DFT results

According to r2SCAN, TaRuB [No. 51] has a ΔE<sub>f</sub> of -0.67 eV/atom.

According to r2SCAN, CuSb [No. 51] has a ΔE<sub>f</sub> of 0.08 eV/atom.

At the r2SCAN level, NaCa<sub>3</sub>PtO<sub>6</sub> [No. 167] shows a ΔE<sub>f</sub> of -2.25 eV/atom.

According to r2SCAN, RbAuAl<sub>2</sub>Te<sub>4</sub> [No. 142] has a ΔE<sub>f</sub> of -0.59 eV/atom.

According to r2SCAN, CaMoO3 [Pnma] has a ΔE<sub>f</sub> of -2.61 eV/atom. Experimentally, it has a formation enthalpy of -299.4 kcal/mol (298 K).

At the r2SCAN level, GdFe<sub>2</sub>Si<sub>2</sub> [No. 139] shows a ΔE<sub>f</sub> of -0.55 eV/atom.

At the r2SCAN+rVV10 level, KY2ThSb2Te2 [R3m] shows a ΔE<sub>f</sub> of -1.43 eV/atom.

At the r2SCAN level, CuIn3Si2 [P2/m] shows a ΔE<sub>f</sub> of 0.20 eV/atom.

At the PET-OMat-S (machine-learned potential) level, Na2HfBr2I4 [C2/m] shows a ΔE<sub>f</sub> of -1.33 eV/atom.

According to revPBE, Rb(H2SeO3)(HSeO3) [P212121] has a ΔE<sub>f</sub> of -0.94 eV/atom.

According to PBEsol, HfTi3Si2 [Fmm2] has a ΔE<sub>f</sub> of -0.72 eV/atom.

According to PBEsol, RhNiAl<sub>2</sub> [No. 51] has a ΔE<sub>f</sub> of -0.86 eV/atom.